Simulation summary

Calculations on CrInO₃ [R3̄, #148] with r2SCAN+U yield a constant-volume heat capacity at 50 K of 10.0 J/(mol K), a constant-volume heat capacity at 100 K of 32.0 J/(mol K), a constant-volume heat capacity at 200 K of 71.5 J/(mol K), a constant-volume heat capacity at 298 K of 93.5 J/(mol K), a constant-volume heat capacity at 600 K of 115.5 J/(mol K) and a constant-volume heat capacity at 1000 K of 121.0 J/(mol K).

Calculations on ZnPSeS₂ [C2/m, #12] with r2SCAN+rVV10 yield a constant-volume heat capacity at 50 K of 33.0 J/(mol K), a constant-volume heat capacity at 100 K of 67.0 J/(mol K), a constant-volume heat capacity at 200 K of 97.5 J/(mol K), a constant-volume heat capacity at 298 K of 109.5 J/(mol K), a constant-volume heat capacity at 600 K of 120.5 J/(mol K) and a constant-volume heat capacity at 1000 K of 123.0 J/(mol K).

With r2SCAN+rVV10, we obtain for ZrHf₃S₈ [R3̄m, #166] a constant-volume heat capacity at 50 K of 66 J/(mol K), a constant-volume heat capacity at 100 K of 149 J/(mol K), a constant-volume heat capacity at 200 K of 240 J/(mol K), a constant-volume heat capacity at 298 K of 270 J/(mol K), a constant-volume heat capacity at 600 K of 292 J/(mol K) and a constant-volume heat capacity at 1000 K of 296 J/(mol K).

Calculations on Y2W2O7 [C2/m] with r2SCAN+U yield a constant-volume heat capacity at 50 K of 35 J/(mol K), a constant-volume heat capacity at 100 K of 92 J/(mol K), a constant-volume heat capacity at 200 K of 173 J/(mol K), a constant-volume heat capacity at 298 K of 214 J/(mol K), a constant-volume heat capacity at 600 K of 256 J/(mol K) and a constant-volume heat capacity at 1000 K of 267 J/(mol K).

With r2SCAN+U, we obtain for CrMn₃La₃SrO₁₂ [R3, #146] a constant-volume heat capacity at 50 K of 64 J/(mol K), a constant-volume heat capacity at 100 K of 172 J/(mol K), a constant-volume heat capacity at 200 K of 326 J/(mol K), a constant-volume heat capacity at 298 K of 402 J/(mol K), a constant-volume heat capacity at 600 K of 470 J/(mol K) and a constant-volume heat capacity at 1000 K of 488 J/(mol K).

Calculations on V₄BaO₉ [P2/c, #13] with r2SCAN+U yield a constant-volume heat capacity at 50 K of 38 J/(mol K), a constant-volume heat capacity at 100 K of 101 J/(mol K), a constant-volume heat capacity at 200 K of 202 J/(mol K), a constant-volume heat capacity at 298 K of 259 J/(mol K), a constant-volume heat capacity at 600 K of 319 J/(mol K) and a constant-volume heat capacity at 1000 K of 337 J/(mol K).

Calculations on AlNiAgF₆ [P3̄1c, #163] with r2SCAN+U yield a constant-volume heat capacity at 50 K of 40.5 J/(mol K), a constant-volume heat capacity at 100 K of 85.5 J/(mol K), a constant-volume heat capacity at 200 K of 151.2 J/(mol K), a constant-volume heat capacity at 298 K of 182.7 J/(mol K), a constant-volume heat capacity at 600 K of 212.4 J/(mol K) and a constant-volume heat capacity at 1000 K of 219.6 J/(mol K).

With r2SCAN, we obtain for Mg4B6O12Se [I-43m] a constant-volume heat capacity at 50 K of 28 J/(mol K), a constant-volume heat capacity at 100 K of 97 J/(mol K), a constant-volume heat capacity at 200 K of 221 J/(mol K), a constant-volume heat capacity at 298 K of 320 J/(mol K), a constant-volume heat capacity at 600 K of 474 J/(mol K) and a constant-volume heat capacity at 1000 K of 534 J/(mol K).

Calculations on Ag2FeSnSe4 [Pmn21] with r2SCAN+rVV10 yield a constant-volume heat capacity at 50 K of 88.0 J/(mol K), a constant-volume heat capacity at 100 K of 146.4 J/(mol K), a constant-volume heat capacity at 200 K of 182.4 J/(mol K), a constant-volume heat capacity at 298 K of 191.2 J/(mol K), a constant-volume heat capacity at 600 K of 197.6 J/(mol K) and a constant-volume heat capacity at 1000 K of 198.4 J/(mol K).

With r2SCAN, we obtain for Co3MnTe4 [P-43m] a constant-volume heat capacity at 50 K of 79.2 J/(mol K), a constant-volume heat capacity at 100 K of 143.2 J/(mol K), a constant-volume heat capacity at 200 K of 181.6 J/(mol K), a constant-volume heat capacity at 298 K of 191.2 J/(mol K), a constant-volume heat capacity at 600 K of 197.6 J/(mol K) and a constant-volume heat capacity at 1000 K of 198.4 J/(mol K).

With r2SCAN+U, we obtain for ilmenite-type MnNiO₃ a constant-volume heat capacity at 50 K of 5.5 J/(mol K), a constant-volume heat capacity at 100 K of 25.5 J/(mol K), a constant-volume heat capacity at 200 K of 65.5 J/(mol K), a constant-volume heat capacity at 298 K of 89.0 J/(mol K), a constant-volume heat capacity at 600 K of 114.0 J/(mol K) and a constant-volume heat capacity at 1000 K of 120.5 J/(mol K).

Calculations on potassium chlorochromate (KCrO₃Cl) [P2₁/c, #14] with r2SCAN yield a constant-volume heat capacity at 50 K of 46.8 J/(mol K), a constant-volume heat capacity at 100 K of 76.2 J/(mol K), a constant-volume heat capacity at 200 K of 103.8 J/(mol K), a constant-volume heat capacity at 298 K of 118.2 J/(mol K), a constant-volume heat capacity at 600 K of 137.4 J/(mol K) and a constant-volume heat capacity at 1000 K of 144.6 J/(mol K).

With r2SCAN+U, we obtain for Sr2BiFeO6 [P21/c] a constant-volume heat capacity at 50 K of 40 J/(mol K), a constant-volume heat capacity at 100 K of 102 J/(mol K), a constant-volume heat capacity at 200 K of 176 J/(mol K), a constant-volume heat capacity at 298 K of 208 J/(mol K), a constant-volume heat capacity at 600 K of 237 J/(mol K) and a constant-volume heat capacity at 1000 K of 245 J/(mol K).

Measurements on In2O3 (Ia-3) find a heat capacity of 92 J/(mol K) (298.15 K). Calculations on Rh2O3(II)-type indium oxide (In2O3) with r2SCAN yield a constant-volume heat capacity at 50 K of 15.5 J/(mol K), a constant-volume heat capacity at 100 K of 42.0 J/(mol K), a constant-volume heat capacity at 200 K of 80.5 J/(mol K), a constant-volume heat capacity at 298 K of 99.5 J/(mol K), a constant-volume heat capacity at 600 K of 117.5 J/(mol K) and a constant-volume heat capacity at 1000 K of 122.0 J/(mol K).

Experimentally, Zn (P63/mmc) has a heat capacity of 25 J/(mol K) (273 K). Calculations on hexagonal close-packed zinc (Zn) with r2SCAN yield a constant-volume heat capacity at 50 K of 10.7 J/(mol K), a constant-volume heat capacity at 100 K of 18.9 J/(mol K), a constant-volume heat capacity at 200 K of 23.1 J/(mol K), a constant-volume heat capacity at 298 K of 24.1 J/(mol K), a constant-volume heat capacity at 600 K of 24.7 J/(mol K) and a constant-volume heat capacity at 1000 K of 24.9 J/(mol K).

With r2SCAN, we obtain for half-Heusler NiTmSb a constant-volume heat capacity at 50 K of 24.3 J/(mol K), a constant-volume heat capacity at 100 K of 52.8 J/(mol K), a constant-volume heat capacity at 200 K of 68.1 J/(mol K), a constant-volume heat capacity at 298 K of 71.7 J/(mol K), a constant-volume heat capacity at 600 K of 74.1 J/(mol K) and a constant-volume heat capacity at 1000 K of 74.4 J/(mol K).

Calculations on SrIn2N2 [P63/mmc] with r2SCAN yield a constant-volume heat capacity at 50 K of 26.5 J/(mol K), a constant-volume heat capacity at 100 K of 59.0 J/(mol K), a constant-volume heat capacity at 200 K of 93.0 J/(mol K), a constant-volume heat capacity at 298 K of 107.5 J/(mol K), a constant-volume heat capacity at 600 K of 120.0 J/(mol K) and a constant-volume heat capacity at 1000 K of 123.0 J/(mol K).

With r2SCAN, we obtain for ZnLu₂O₄ [C2/m, #12] a constant-volume heat capacity at 50 K of 30.1 J/(mol K), a constant-volume heat capacity at 100 K of 67.9 J/(mol K), a constant-volume heat capacity at 200 K of 116.9 J/(mol K), a constant-volume heat capacity at 298 K of 140.7 J/(mol K), a constant-volume heat capacity at 600 K of 164.5 J/(mol K) and a constant-volume heat capacity at 1000 K of 170.8 J/(mol K).

With r2SCAN, we obtain for Ca2Cu3O5 [Cmmm] a constant-volume heat capacity at 50 K of 29 J/(mol K), a constant-volume heat capacity at 100 K of 94 J/(mol K), a constant-volume heat capacity at 200 K of 172 J/(mol K), a constant-volume heat capacity at 298 K of 206 J/(mol K), a constant-volume heat capacity at 600 K of 237 J/(mol K) and a constant-volume heat capacity at 1000 K of 245 J/(mol K).

Calculations on In₂Mg₂Te₅ [P3̄m1, #164] with r2SCAN+rVV10 yield a constant-volume heat capacity at 50 K of 107.1 J/(mol K), a constant-volume heat capacity at 100 K of 171.9 J/(mol K), a constant-volume heat capacity at 200 K of 207.9 J/(mol K), a constant-volume heat capacity at 298 K of 216.9 J/(mol K), a constant-volume heat capacity at 600 K of 222.3 J/(mol K) and a constant-volume heat capacity at 1000 K of 224.1 J/(mol K).

Calculations on MgZr(PO₄)₂·4H₂O [P1̄, #2] with r2SCAN yield a constant-volume heat capacity at 50 K of 46 J/(mol K), a constant-volume heat capacity at 100 K of 130 J/(mol K), a constant-volume heat capacity at 200 K of 254 J/(mol K), a constant-volume heat capacity at 298 K of 331 J/(mol K), a constant-volume heat capacity at 600 K of 446 J/(mol K) and a constant-volume heat capacity at 1000 K of 506 J/(mol K).

With r2SCAN+rVV10, we obtain for MgCdSn2P4 [I-4] a constant-volume heat capacity at 50 K of 52.8 J/(mol K), a constant-volume heat capacity at 100 K of 100.8 J/(mol K), a constant-volume heat capacity at 200 K of 157.6 J/(mol K), a constant-volume heat capacity at 298 K of 178.4 J/(mol K), a constant-volume heat capacity at 600 K of 193.6 J/(mol K) and a constant-volume heat capacity at 1000 K of 197.6 J/(mol K).

Calculations on scandium arsenate (ScAsO₄) [Cmcm, #63] with r2SCAN yield a constant-volume heat capacity at 50 K of 13.2 J/(mol K), a constant-volume heat capacity at 100 K of 42.0 J/(mol K), a constant-volume heat capacity at 200 K of 84.0 J/(mol K), a constant-volume heat capacity at 298 K of 107.4 J/(mol K), a constant-volume heat capacity at 600 K of 135.0 J/(mol K) and a constant-volume heat capacity at 1000 K of 144.0 J/(mol K).

With r2SCAN, we obtain for CaAlO₄B [Ccc2, #37] a constant-volume heat capacity at 50 K of 14.7 J/(mol K), a constant-volume heat capacity at 100 K of 43.4 J/(mol K), a constant-volume heat capacity at 200 K of 84.7 J/(mol K), a constant-volume heat capacity at 298 K of 111.3 J/(mol K), a constant-volume heat capacity at 600 K of 149.1 J/(mol K) and a constant-volume heat capacity at 1000 K of 163.8 J/(mol K).

With r2SCAN, we obtain for Mg₂B₂₅ [P4̄n2, #118] a constant-volume heat capacity at 50 K of 8 J/(mol K), a constant-volume heat capacity at 100 K of 40 J/(mol K), a constant-volume heat capacity at 200 K of 176 J/(mol K), a constant-volume heat capacity at 298 K of 316 J/(mol K), a constant-volume heat capacity at 600 K of 540 J/(mol K) and a constant-volume heat capacity at 1000 K of 618 J/(mol K).

With r2SCAN, we obtain for NbAlCa₂O₆ [P2₁/c, #14] a constant-volume heat capacity at 50 K of 17 J/(mol K), a constant-volume heat capacity at 100 K of 67 J/(mol K), a constant-volume heat capacity at 200 K of 146 J/(mol K), a constant-volume heat capacity at 298 K of 188 J/(mol K), a constant-volume heat capacity at 600 K of 230 J/(mol K) and a constant-volume heat capacity at 1000 K of 242 J/(mol K).

Calculations on Cu(NH3)2Br [C2/c] with r2SCAN+rVV10 yield a constant-volume heat capacity at 50 K of 44 J/(mol K), a constant-volume heat capacity at 100 K of 72 J/(mol K), a constant-volume heat capacity at 200 K of 101 J/(mol K), a constant-volume heat capacity at 298 K of 120 J/(mol K), a constant-volume heat capacity at 600 K of 159 J/(mol K) and a constant-volume heat capacity at 1000 K of 189 J/(mol K).

Calculations on SmOCl [P4/nmm] with r2SCAN yield a constant-volume heat capacity at 50 K of 16.5 J/(mol K), a constant-volume heat capacity at 100 K of 36.9 J/(mol K), a constant-volume heat capacity at 200 K of 56.7 J/(mol K), a constant-volume heat capacity at 298 K of 64.8 J/(mol K), a constant-volume heat capacity at 600 K of 72.0 J/(mol K) and a constant-volume heat capacity at 1000 K of 73.8 J/(mol K).

With r2SCAN, we obtain for Ca2AgF6 [P-1] a constant-volume heat capacity at 50 K of 34.2 J/(mol K), a constant-volume heat capacity at 100 K of 99.0 J/(mol K), a constant-volume heat capacity at 200 K of 171.9 J/(mol K), a constant-volume heat capacity at 298 K of 198.0 J/(mol K), a constant-volume heat capacity at 600 K of 216.9 J/(mol K) and a constant-volume heat capacity at 1000 K of 221.4 J/(mol K).

Calculations on Ti₂NiS₄ [C2/m, #12] with r2SCAN yield a constant-volume heat capacity at 50 K of 25.2 J/(mol K), a constant-volume heat capacity at 100 K of 79.1 J/(mol K), a constant-volume heat capacity at 200 K of 136.5 J/(mol K), a constant-volume heat capacity at 298 K of 155.4 J/(mol K), a constant-volume heat capacity at 600 K of 169.4 J/(mol K) and a constant-volume heat capacity at 1000 K of 172.9 J/(mol K).

Calculations on Y4Te2SeS4 [C2/m] with r2SCAN+rVV10 yield a constant-volume heat capacity at 50 K of 87 J/(mol K), a constant-volume heat capacity at 100 K of 173 J/(mol K), a constant-volume heat capacity at 200 K of 238 J/(mol K), a constant-volume heat capacity at 298 K of 256 J/(mol K), a constant-volume heat capacity at 600 K of 270 J/(mol K) and a constant-volume heat capacity at 1000 K of 273 J/(mol K).

With r2SCAN+rVV10, we obtain for K3GdAs2S8 [C2/c] a constant-volume heat capacity at 50 K of 116 J/(mol K), a constant-volume heat capacity at 100 K of 210 J/(mol K), a constant-volume heat capacity at 200 K of 291 J/(mol K), a constant-volume heat capacity at 298 K of 319 J/(mol K), a constant-volume heat capacity at 600 K of 342 J/(mol K) and a constant-volume heat capacity at 1000 K of 346 J/(mol K).